Au3Zn (Immm, no. 71) by MACE-MPA-0 (machine-learned potential) -> cell volume V (Z = 2) 138.4 Å³
B2 TiRu (Pm-3m) by optB88-vdW -> volume of the unit cell 29.08 Å³, number of atoms in the cell 2
MnZr6I12 (R-3, no. 148) by r2SCAN+U+rVV10 -> unit cell volume (hexagonal axes) 1918 Å³, number of atoms in the cell 57
K4CdAs2 (R-3m) by HSE06 hybrid DFT -> cell volume V (hexagonal axes) 820.5 Å³, number of formula units Z 3, volume per atom 39.07 Å³
Pb3Ga4Al6HfO20 (C2/m, no. 12) by r2SCAN meta-GGA -> cell volume V 860.9 Å³, number of atoms in the cell 68
La4SnPb3O4 (I4mm, no. 107) by DFT (PBEsol) -> unit-cell volume 559.1 Å³, number of atoms in the cell 24
Pb2BiNbO6 (Pmm2, no. 25) by MACE-MPA-0 (machine-learned potential) -> volume of the conventional unit cell (Z = 1) 179.8 Å³
HoCu3CrTi3O12 (P2/c, no. 13) by r2SCAN+U -> cell volume 401.2 Å³, number of atoms in the cell 40
Zr2VMoGa2 (P-4m2, no. 115) by DFT (PBEsol) -> volume of the conventional unit cell (Z = 1) 102.0 Å³
CsCl-type CsBr by r2SCAN-L -> unit cell volume 79.66 Å³, number of formula units Z 1, volume per atom 39.83 Å³
UN (Fm-3m, no. 225) by DFT (PBEsol) -> unit-cell volume 111.4 Å³, number of formula units Z 4, volume per atom 13.92 Å³
CuCo2S4 (Fd-3m) by r2SCAN meta-GGA -> volume of the conventional unit cell 837.8 Å³, number of formula units Z 8
Hg5BeS3Se3 (P3m1, no. 156) by r2SCAN meta-GGA -> unit cell volume (12 atoms) 309.2 Å³, volume per atom 25.77 Å³
Ba2MgO2Cl2 (I4/mmm) by r2SCAN meta-GGA -> cell volume V (14 atoms) 285.5 Å³, volume per atom 20.39 Å³
TiPdCuIn (F-43m, no. 216) by HISS+SOC -> cell volume 249.5 Å³, number of atoms in the cell 16
Ca2Al2Se5 (P-3m1) by HSE06+D3 -> unit cell volume (Z = 1) 234.0 Å³
Ti3SiB (Cmcm) by optPBE-vdW -> cell volume V (Z = 4) 287.8 Å³
TiAgAu (I4mm) by BEEF-vdW -> volume of the unit cell 105.8 Å³, number of formula units Z 2
ZnCN2 (I-42d, no. 122) by DFT (PBE) -> cell volume V (Z = 8) 438.1 Å³
Th3Ge3BH2 (P-62m, no. 189) by r2SCAN meta-GGA -> volume of the conventional unit cell (Z = 1) 172.3 Å³
ordered Ba0.5Sr0.5ZrO3 (Amm2, no. 38) by DFT (PBE) -> conventional cell volume 300.3 Å³, number of atoms in the cell 20
Cu3InTiS4 (P21/m, no. 11) by r2SCAN meta-GGA -> volume of the conventional unit cell (18 atoms) 376.7 Å³, volume per atom 20.93 Å³
ordered Sc0.2Al0.8N (Imm2, no. 44) by HSE06 hybrid DFT -> unit cell volume 222.6 Å³, number of atoms in the cell 20, volume per atom 11.13 Å³
Na2MnO4 (Cmcm) by r2SCAN+U -> cell volume 376.3 Å³, number of atoms in the cell 28